{"formula": "RhMnHfGe", "sg": "F-43m, cubic", "xc": "HSE06 hybrid DFT", "formation energy from the elements [eV/atom]": -0.3}
{"formula": "IrKCs2O6", "sg": "Fm-3m, cubic", "xc": "DFT (PBEsol)", "isotropic shear modulus μ (Hill approximation) [GPa]": 20.17, "aggregate Young's modulus Y (VRH) [GPa]": 51.88, "elastic tensor component C11 [GPa]": 82.85, "elastic tensor component C12 [GPa]": 19.11, "elastic tensor component C44 [GPa]": 14.73}
{"formula": "C4H12Co2N2O8P2", "sg": "P-1, triclinic", "xc": "r2SCAN+U+rVV10", "calculated band gap [eV]": 4.0}
{"formula": "W2Gd2O9", "sg": "Pbcn, orthorhombic", "xc": "r2SCAN meta-GGA", "net spin moment [μB/atom]": 0.0}
{"formula": "RbMoO6As", "sg": "Fddd, orthorhombic", "xc": "r2SCAN meta-GGA", "elastic stiffness constant C44 [GPa]": 20.3, "elastic stiffness constant C55 [GPa]": 36.9, "elastic stiffness constant C66 [GPa]": 19.3}
{"formula": "GaCa3As3", "sg": "P6_3/m, hexagonal", "xc": "r2SCAN + spin-orbit coupling", "magnitude of the valence-band spin splitting [meV]": 0.00, "valence-band spin-splitting coefficient α [eV Å]": 0.00, "CB spin splitting [meV]": 0.00, "conduction-band spin-splitting constant α [eV Å]": 0.00}
{"formula": "NaCl(110) (Fm-3m)/ZnAl2S4(110) (Fd-3m)", "xc": "r2SCAN+rVV10", "separation work [J m⁻²]": 0.472, "shortest film–substrate distance [angstrom]": 2.20, "interfacial dipole shift [eV]": -0.628}
{"formula": "Cu3Ti", "sg": "Pm-3m, cubic", "xc": "r2SCAN meta-GGA", "density of states within about 0.4 eV of the Fermi energy [states/eV per atom]": 1.075, "degree of spin polarisation around EF [%]": 32.60, "largest on-site spin moment [μB]": 0.975}
{"formula": "Er2SrO4 (001) surface", "sg": "Pnma, orthorhombic", "case": "top layer O, then O and Sr, from the bulk band edges", "xc": "HSE06 hybrid DFT", "remark": "4f levels left out", "surface EA [eV]": 1.0}
{"formula": "AuBi3S5", "sg": "C2/m, monoclinic", "xc": "r2SCAN+rVV10", "calculated band gap [eV]": 0.1}
{"formula": "Sc8PtMgTe8", "sg": "R-3, rhombohedral", "xc": "r2SCAN meta-GGA", "density [g cm⁻³]": 5.75, "formation energy ΔEcp relative to the most competing phases [meV atom⁻¹]": 58, "cohesive energy Ec [eV/atom]": 4.49, "total DOS at the Fermi energy [per eV per atom]": 0.28}
{"formula": "Cd3Cs2SiAs4", "sg": "C222, orthorhombic", "xc": "r2SCAN+rVV10", "formation energy from the elements [eV/atom]": -0.4}
{"formula": "Zn3YN3", "sg": "P6_3/mmc, hexagonal", "xc": "r2SCAN meta-GGA", "energy offset between the first and second valence bands [eV]": 0.00}
{"formula": "barium azide", "sg": "P2_1/m, monoclinic", "xc": "r2SCAN meta-GGA", "Δa/a (%) per 1% ΔV/V": 0.27, "Δb/b (%) per 1% ΔV/V": 0.37, "% change in c per 1% change in cell volume": 0.34}
{"formula": "Cd4AsTe2I", "sg": "I-42m, tetragonal", "xc": "r2SCAN+rVV10 shifted to the HSE06 gap", "calculated absorption edge offset above Eg [eV]": 0.05, "direct optical absorption onset E_onset at 10 μm⁻¹ [eV]": 2.71, "589 nm absorption coefficient due to k-conserving transitions [per μm]": 5.3, "ideal solar conversion efficiency of a 0.5 micron thick PV cell without phonon-assisted absorption [%]": 29.6}
{"formula": "UTlKO4", "sg": "I4mm, tetragonal", "xc": "r2SCAN meta-GGA", "average volume per atom [Å^3/atom]": 18}
{"formula": "SrAlO4B", "sg": "Pccn, orthorhombic", "case": "T/K = 600", "xc": "r2SCAN meta-GGA", "frequency at 50% cumulative lattice thermal conductivity [cm⁻¹]": 86, "frequency at 90% cumulative lattice thermal conductivity [cm⁻¹]": 772}
{"formula": "Y2Ni6Ge3", "sg": "P-62m", "xc": "r2SCAN meta-GGA", "electric field gradient (EFG) Vzz at yttrium nuclei [×10²¹ V/m²]": 2.02, "yttrium electric field gradient (EFG) asymmetry parameter": 0.01, "electric field gradient (EFG) Vzz at germanium nuclei [×10²¹ V/m²]": 3.35, "germanium electric field gradient (EFG) asymmetry parameter": 0.33, "Ge quadrupolar coupling constant CQ (absolute value) [MHz]": 15.9, "highest NQR transition frequency for Ge [MHz]": 2.63}
{"formula": "CuPd3Ba3", "case": "film with its surfaces parallel to the (001) planes, ca. 15 Å thick, in the ordered crystal's own setting, outermost Pd sites occupied by Pt", "xc": "HSEsol+SOC", "density of states within about 0.2 eV of the Fermi energy [states/eV per atom]": 0.261}
{"formula": "Ga2GeSe", "sg": "I-42d, tetragonal", "case": "Ge vacancy (V(Ge))", "xc": "r2SCAN with HSE06 band edges", "remark": "further charges may be stable", "zero-phonon line for hole capture in charge state -1 [eV]": 0.72, "structural relaxation energy after a defect of charge -1 captures a hole [eV]": 0.33, "mean phonon energy ħω for hole capture at q = -1 [meV]": 8, "HR factor S, lower limit (h⁺ capture, charge state -1)": 39.4, "classical barrier for nonradiative hole capture in charge state -1 [eV]": 0.12, "Eem (radiative h⁺ capture, initial charge -1) [eV]": 0.40}
{"formula": "ZrWSi", "sg": "P-62m", "xc": "OFR2", "remark": "doubtful: it includes the strain energy of another functional's geometry", "formation energy from the elements [eV/atom]": -0.5}
{"formula": "VAgP2S6 (010) surface", "sg": "P2/c, monoclinic", "case": "top layer Ag, then 2 S, from the bulk band edges", "xc": "HSE06 hybrid DFT", "surface ionisation energy [eV]": 6.2}
{"formula": "lead zirconate", "sg": "P2_1/c, monoclinic", "case": "T/K = 600", "xc": "r2SCAN meta-GGA", "κph [W/m·K]": 1.7, "isotopically pure lattice thermal conductivity [W/m·K]": 1.7, "phonon thermal conductivity κph in grains of size 100 nm [W/m·K]": 1.5, "thermal diffusivity due to phonons [mm²/s]": 0.66, "volumetric heat capacity at constant volume [MJ/(m³ K)]": 2.62, "heat-capacity-weighted anharmonic linewidth-to-frequency ratio in percent": 7.3}
{"formula": "NbK3Se4", "sg": "Pnma, orthorhombic", "xc": "r2SCAN and r2SCAN+rVV10", "εs": 8}
{"formula": "ZrGe2O6", "sg": "C2/c, monoclinic", "xc": "r2SCAN meta-GGA", "density [g cm⁻³]": 4.32, "formation energy ΔEcp relative to the most competing phases [meV atom⁻¹]": 69, "cohesive energy Ec [eV/atom]": 5.79}
{"formula": "Ta3WSe2S6", "sg": "Imm2", "xc": "r2SCAN meta-GGA", "lowest principal plasma energy [eV]": 0.44, "intermediate-to-maximum principal plasma frequency ratio": 0.88, "solar absorptance αs (flat surface) [%]": 69, "luminous transmittance in daylight (10 nm film) [%]": 62, "localised surface plasmon Q factor (−ε1/ε2) for 633 nm light": 0.00, "R(633 nm) [%]": 25}
{"formula": "Li3BN2", "sg": "P42/mnm", "case": "holes", "xc": "HSE06 + spin-orbit coupling", "absolute Seebeck coefficient S(T = 300 K) at doping level N = 1e+18 cm⁻³ [μV/K]": 681, "absolute Seebeck coefficient S(T = 300 K) at doping level N = 1e+19 cm⁻³ [μV/K]": 483, "absolute Seebeck coefficient S(T = 300 K) at doping level N = 1e+20 cm⁻³ [μV/K]": 285, "absolute Seebeck coefficient S(T = 300 K) at doping level N = 1e+21 cm⁻³ [μV/K]": 96}
{"formula": "Li4OsH6", "sg": "R-3c", "xc": "r2SCAN meta-GGA", "average net Bader charge per Li atom [e]": 0.88, "average net Bader charge per Os atom [e]": -0.25, "average net Bader charge per H atom [e]": -0.55}
{"formula": "CsCu2BiCl6", "sg": "R-3", "case": "-3% uniaxial strain along [0001]", "xc": "SevenNet-0 (machine-learned potential)", "average volume per atom [Å^3/atom]": 34}
{"formula": "Ca2BiSbO6", "sg": "R-3", "xc": "MACE-MPA-0 (machine-learned potential)", "formation energy from the elements [eV/atom]": -2.2}
{"formula": "Pd13As2", "sg": "P-1", "xc": "r2SCAN meta-GGA", "average volume per atom [Å^3/atom]": 15}
{"formula": "C4H4N6O7", "sg": "P-1, triclinic", "xc": "r2SCAN+rVV10", "electron effective mass along a direction 12° from [001] [m_e]": 8.7, "electron effective mass along a direction 18° from [11−1] [m_e]": 18, "electron effective mass along a direction 4° from [1−10] [m_e]": 35}